At the hybrid DFT (HSE06) level, monoclinic MnCo₄Ba₅O₁₄ in #4 shows a largest sphere-integrated Co moment magnitude of 3.00 Bohr magnetons, a largest sphere-integrated Mn moment magnitude of 2.60 Bohr magnetons and a largest sphere-integrated O moment magnitude of 0.54 Bohr magnetons.
At the hybrid DFT (HSE06) level, NiGe(BO3)2 in R-3 shows a largest sphere-integrated Ni moment magnitude of 1.75 Bohr magnetons.
At the hybrid DFT (HSE06) level, monoclinic FeCuLa₂O₆ in #14 shows a largest sphere-integrated Fe moment magnitude of 3.86 Bohr magnetons and a largest sphere-integrated Cu moment magnitude of 1.00 Bohr magnetons.
At the hybrid DFT (HSE06) level, tetragonal FeLaSrO₄ in #107 shows a largest sphere-integrated Fe moment magnitude of 3.92 Bohr magnetons and a largest sphere-integrated O moment magnitude of 0.10 Bohr magnetons. Experiment gives FeLaSrO4 (K2NiF4 type, I4/mmm) an ordered moment of 4.96 μB (single crystal, for Fe).
At the hybrid DFT (HSE06) level, monoclinic MoUBaO₆ in #15 shows a largest sphere-integrated Mo moment magnitude of 0.97 Bohr magnetons and a largest sphere-integrated U moment magnitude of 0.10 Bohr magnetons.
At the hybrid DFT (HSE06) level, AlW4Se8 in F-43m shows a largest sphere-integrated W moment magnitude of 0.18 Bohr magnetons.
At the hybrid DFT (HSE06) level, monoclinic Ni₂Ag₂AsO₆ in #12 shows a largest sphere-integrated Ni moment magnitude of 1.57 Bohr magnetons and a largest sphere-integrated Ag moment magnitude of 0.11 Bohr magnetons.
At the hybrid DFT (HSE06) level, LaMgFe2O6 in P1 shows a largest sphere-integrated Fe moment magnitude of 3.93 Bohr magnetons.